First-principles data

Mg2Pt3Bi (P4/nmm)
functional: r²SCAN
cell volume: 225.5 Å³
number of formula units Z: 2
volume per atom: 18.79 Å³

Ni₃Ga (Pm3̄m)
functional: PBE
cell volume (Z = 1): 46.12 Å³
volume per atom: 11.53 Å³

ordered InSe₀.₅S₀.₅ (P3m1)
functional: PBE+D3(BJ)
cell volume: 221.7 Å³
number of atoms in the cell: 8

NbCo₃P₂ (Amm2)
functional: PBEsol
cell volume (Z = 12): 828.0 Å³

TaAgCo₂ (P4/mmm)
functional: SevenNet-0 (machine-learned potential)
cell volume (Z = 1): 55.50 Å³

Ba₃Zr₂Se₃S₄ (I4/mmm)
functional: r²SCAN+rVV10
cell volume: 666.7 Å³
number of atoms in the cell: 24
volume per atom: 27.78 Å³

InGaBAlP₄ (Pm)
functional: r²SCAN
cell volume: 154.4 Å³
number of atoms in the cell: 8
volume per atom: 19.30 Å³

CuCo₂GaO₄ (C2/m)
functional: PET-MAD-S 1.6 (machine-learned potential)
cell volume (Z = 2): 160.6 Å³
volume per atom: 10.04 Å³

Rb₂PbF₆ (P3̄m1)
functional: r²SCAN
cell volume: 157.2 Å³
number of formula units Z: 1
volume per atom: 17.47 Å³

ScRu₃Au (Pc)
functional: r²SCAN
cell volume (80 atoms): 1255 Å³

Ba₂SrTi₃O₉ (Pm)
functional: rigid-ion Morse (force field)
remark: doubtful
cell volume (Z = 1): 188.6 Å³
volume per atom: 12.57 Å³

C15H17Cl2NO (Cc)
functional: r²SCAN+rVV10
cell volume: 1332 Å³
number of formula units Z: 4

ZnBeTe2 (Pna21)
functional: r²SCAN
cell volume (16 atoms): 406.9 Å³

SrAg2V4O12 (P4/nbm)
functional: r²SCAN
cell volume: 552.5 Å³
number of atoms in the cell: 38

Sn₂SiC (R3m)
functional: LDA
cell volume (hexagonal axes, Z = 3): 246.6 Å³

CrB-type YSi
functional: OFR2
cell volume: 170.5 Å³
number of formula units Z: 4

Ca₂Cu₇Al₃ (P2/m)
functional: r²SCAN
cell volume: 188.5 Å³
number of formula units Z: 1

Ru₂B₃ (P6₃/mmc)
functional: r²SCAN
cell volume (Z = 2): 93.50 Å³
volume per atom: 9.350 Å³

CsLuO₂ (R3̄m)
functional: r²SCAN
cell volume (hexagonal axes, Z = 3): 212.2 Å³

NaY8Mn7O24 (P-1)
functional: r²SCAN+U
cell volume (40 atoms): 449.6 Å³

Pd₅CuCd₃ (I4mm)
functional: r²SCAN
cell volume: 285.1 Å³
number of formula units Z: 2
volume per atom: 15.84 Å³

Hf3ZrPd4Ge4 (Pm)
functional: PET-OMat-S+D3(BJ) (machine-learned potential)
cell volume (12 atoms): 198.9 Å³

InGaSeTe (R3m)
functional: PBE+D3(BJ)
cell volume (hexagonal axes): 354.6 Å³
number of atoms in the cell: 12

ZrSn₂S₂Se₄ (Cm)
functional: rev-vdW-DF2
cell volume (18 atoms): 453.9 Å³